Simulation summary

SCAN+rVV10 run on monoclinic Ca4 Ge1 S6 Sn1 (C2/m, monoclinic) (remark: doubtful) finished: average electron effective mass = 0.19 m_0
rVV10 run on monoclinic hafnium vanadium platinum selenide (HfVPt2Se8) (P2/m, monoclinic), (010)-layered antiferromagnetic order finished: cell volume per atom = 23.0 Å³/atom
HSE06 run on LiSi3As3 (C2/m) finished: theoretical bandgap energy = 2.12 eV
PBEsol run on orthorhombic Ag1 Ba1 S2 Se1 Y1 (Cmcm, orthorhombic), Sb substituting for Se, substitution level 1/6 (remark: doubtful: the moment doesn't fit the electron count, so bands are partly filled on this k-mesh) finished: net spin magnetization integrated over the cell = 0.750 Bohr magnetons, largest on-site spin moment = 0.160 Bohr magnetons
r²SCAN run on orthorhombic YPtSn intermetallic (Pnma, orthorhombic) finished: free-carrier plasma energy without interband screening = 3.91 eV, smallest principal Drude plasma energy ħω_p = 3.21 eV, energy of the lowest-lying plasmon = 14.27 eV, solar absorptivity of the opaque material = 49 %, light transmittance τv of a 10 nm layer = 36 %, hyperbolic spectral bandwidth Δ(ħω) = 0.00 eV
MS-PBEl run on hexagonal As1 B1 Ga1 N1 (P-6m2, hexagonal) (remark: doubtful: the gap is so narrow that the bands may be inverted) finished: hole effective mass mh* harmonically averaged over directions = 0.183 m_0
HSE06+D3 run on triclinic C7H8O2Se (P-1, triclinic) finished: cell volume per atom = 10.2 Å³/atom
r²SCAN+rVV10 run on alpha-magnesium bismuthide(01-11) slab (P-3m1, trigonal), Bi termination above Mg, from the bulk band edges finished: CBM depth below vacuum = 4.39 eV
HSE06+SOC run on Si0.4375Ge0.5625/Si0.75Ge0.25 on Si0.75Ge0.25(001) finished: conduction band lineup (second layer measured from the first layer) = -0.153 eV, valence band lineup (first layer measured from the second layer) = 0.319 eV, theoretical Eg(first layer) = 0.854 eV, theoretical Eg(second layer) = 1.020 eV
HSE06 run on Ge/Si(001) heterojunction with Bi on an interfacial Ge or Si site, 1.69×10¹⁴ cm⁻² finished: energy on the substitutional site in the interior of Si relative to the main interface site = -0.02 eV, dopant energy on the Si lattice site in the third Si atomic layer from the interface, relative to the primary interface site = 0.00 eV, substitutional impurity energy in the first atomic plane of silicon, referenced to the principal interfacial site = 0.01 eV, energy on the substitutional site in the interior of Ge relative to the main interface site = 0.07 eV
r²SCAN run on monoclinic VMoNi4 intermetallic (C2/m, monoclinic) finished: bulk resistivity times mean free path along the axis where the product is largest = 18.4 ×10⁻¹⁶ Ω m²
HSE06 run on rhombohedral Mn5CoNi intermetallic (R3m, rhombohedral), under biaxial strain of -1% in the (0001) plane finished: cell volume per atom = 10.1 Å³/atom
r²SCAN run on hexagonal indium niobium sulfide (InNb3S6) (P6_3/mcm, hexagonal) finished: NN Nb–S separation = 2.49 Å, NN In–S separation = 2.68 Å
r²SCAN shifted to the HSE06 gap run on TbYAg2Se4 (Cmm2) finished: n(0) = 2.74, ion-clamped dielectric constant = 7.50, refractive index at 589 nm = 3.06, long-wavelength Δn = 0.080, Δn(589 nm) = 0.044, direct absorption edge (α = 1 μm⁻¹) = 2.32 eV
r²SCAN+rVV10 run on orthorhombic scandium rhodium silicide (Sc5Rh4Si6) (Immm, orthorhombic), (013) face finished: E_vac − EF = 3.91 eV
r²SCAN run on La3PtSi3 (C2/m) finished: dNN(Si–Si) = 2.39 Å, NN Pt–Si separation = 2.50 Å, NN La–Si separation = 3.06 Å